DFT results

crystal; symmetry; case; functional; remark; result
AlCo2Ga; Fm-3m; (111) face, Ga-terminated, with Co beneath; r2SCAN; -; work function 5.01 eV
O13P3Sb3; P21/m; -; r2SCAN; -; "hole mass (along b) 0.95 m_e; hole mass (along a) 5.5 m_e"
Al3Au4GeLa2; P-4m2; -; r2SCAN; -; "interband ε2 (0.5 eV) 59; interband ε2 (0.75 eV) 31; interband ε2 (1 eV) 27; interband ε2 (1.25 eV) 21; interband ε2 (1.5 eV) 18; interband ε2 (2 eV) 21"
InRaSb; Pnma; -; r2SCAN+rVV10; -; "field gradient Vzz (Sb) 28.3 ×10²¹ V/m²; field gradient's asymmetry (Sb) 0.32; quadrupole coupling size (Sb) 372 MHz; highest NQR line (Sb) 109 MHz"
AuClSZn; Pmc21; -; HSEsol; -; volume 24.4 Å³/atom
LaPt; Pnma; -; r2SCAN; -; "density 10.97 g/cm³; energy above competing phases -72 meV/atom; cohesive energy 6.07 eV/atom; states at Fermi level 0.68 per eV per atom"
KV5S8; Cm; -; r2SCAN; -; "Curie temperature 267 K; mean field temperature 562 K; Curie Weiss temperature 335 K; magnon bandwidth 293 meV; spin wave stiffness 803 meV Å²; exchange stiffness 2.5 pJ/m"
Ca8Sb6Sr; R-3; -; HSE06; -; "electronic permittivity 7.40; refractive index 2.72; birefringence 0.118; reflectance below the gap 0.214; electronic polarisability 83.7 Å³ per formula unit"
strontium yttrium oxide; Fd-3m; -; PBEsol; -; formation energy -3.41 eV/atom
K4TlF5; I4; -; HSE06+BSE; -; "binding energy of the lowest direct exciton 1.775 eV; energy of the lowest bright exciton 3.956 eV; refractive index at 589 nm with excitons 1.739"
BrCl2Rb; R-3m; (0001) biaxial strain, ε = -2%; rMGGAC; doubtful; hole mass (harmonic mean over directions) 2.462 m_e
Ni5PSb; P4/mmm; -; r2SCAN; -; density 8.70 g/cm³
Bi2PPd6; Fm-3m; -; r2SCAN; -; "field gradient Vzz (Bi) 0.00 ×10²¹ V/m²; field gradient Vzz (P) 0.00 ×10²¹ V/m²"
TlSbTe2(10-14) covered by GaAs(110), coincidence cell 3; -; -; r2SCAN+rVV10; -; "work of separation 0.400 J/m²; shortest distance across 2.64 Å; interface dipole 0.662 eV"
amorphous Ge45Sb25Te30; -; -; r2SCAN+rVV10; a learned potential made the glass; density 5.60 g/cm³
CaMg3Pd4; P4/mmm; -; r2SCAN; -; states at the Fermi level 0.33 per eV per atom
C3F2K2O9Pb3; P63/mmc; -; r2SCAN+rVV10; -; "calculated layer band gap 3.89 eV; calculated layer band gap with spin-orbit coupling 3.66 eV"
MnNbS4; C2/m; -; r2SCAN+rVV10; -; "resistivity times mean free path along worst axis 139 ×10⁻¹⁶ Ω m²; spin polarisation of current 46 %"
perovskite barium zirconium sulfide; -; -; SCAN; -; volume 25.1 Å³/atom
Cu2BeSiS4; I-42m; -; r2SCAN; -; "rms displacement at 298 K (S, c) 0.082 Å; rms displacement at 298 K (S, perpendicular to c) 0.082 Å"
CaIrMg; Pnma; -; r2SCAN; -; "states at the Fermi level per eV per atom of its element (Ca 3d) 0.25; states at the Fermi level per eV per atom of its element (Ir 5d) 0.46"
AgAlSiSe4; I-4; holes; r2SCAN + spin-orbit coupling; -; "Seebeck coefficient at 900 K (doping 1e+18 per cm³) 767 μV/K; Seebeck coefficient at 900 K (doping 1e+19 per cm³) 569 μV/K; Seebeck coefficient at 900 K (doping 1e+20 per cm³) 372 μV/K; Seebeck coefficient at 900 K (doping 1e+21 per cm³) 179 μV/K"
Na2NpS4Ti; P2/m; -; r2SCAN; -; distance to the next valence band of its spin 0.11 eV
Al10O16Zn; R3m; zinc-site vacancy (VZn); r2SCAN with HSE06 band edges; -; emission width at 300 K (electron capture at charge -1) 0.80 eV
AgCr2O8Y; I-4; -; r2SCAN; -; "largest Pockels coefficient 3.21 pm/V; largest n3r 43.0 pm/V; largest n3r over the permittivity along the field 2.84 pm/V"
MoRu2Ti; P4/mmm; (100) biaxial strain, ε = -0.8%; r2SCAN; -; "lattice constant c 6.495 Å; density 9.963 g/cm³; mean distance to the nearest neighbour 2.628 Å; shortest distance from Ti to its first shell of neighbours 2.594 Å; longest distance from Ti to its first shell of neighbours 2.594 Å; strain normal to the (100) plane 0.666 %"
BaCu8Mg2O26V6; Pm; -; r2SCAN+U; -; "electrons per atom (filled shells, Ba 5p) 5.9; band centre from the valence band top (filled shells, Ba 5p) -10.72 eV; electrons per atom (filled shells, Cu 3d) 9.2; band centre from the valence band top (filled shells, Cu 3d) -3.53 eV; electrons per atom (filled shells, V 3d) 2.9; band centre from the valence band top (filled shells, V 3d) -3.69 eV"
SiB3(110) covered by Sm2O2Se(01-11); -; -; r2SCAN+rVV10; -; "work of separation 1.31 J/m²; shortest distance across 1.45 Å; interface dipole -1.26 eV"
MgCu4Ge; F-43m; -; r2SCAN; -; "shear modulus 54.6 GPa; Young's modulus 142 GPa; Poisson ratio 0.30; density 7.21 g/cm³; hydrostatic bulk modulus 117 GPa; universal anisotropy index 0.17"
Ga2La8Ru; C2/m; -; r2SCAN; -; "electrons per atom (filled shells, Ga 4s) 1.2; band centre from the Fermi level (filled shells, Ga 4s) -5.85 eV; electrons per atom (filled shells, Ga 4p) 2.1; band centre from the Fermi level (filled shells, Ga 4p) -1.37 eV"
TiRh5Zn4; P4/mmm; -; r2SCAN; -; "field gradient Vzz (Ti) 1.60 ×10²¹ V/m²; field gradient's asymmetry (Ti) 0.00; quadrupole coupling size (Ti) 9.55 MHz; highest NQR line (Ti) 2.05 MHz"
Cr3PbS5; C2/m; -; r2SCAN; -; "states at the Fermi level per eV per atom of its element (Pb 6s) 0.027; states at the Fermi level per eV per atom of its element (Pb 6p) 0.34; states at the Fermi level per eV per atom of its element (Cr 3d) 0.39; states at the Fermi level per eV per atom of its element (S 3p) 0.068"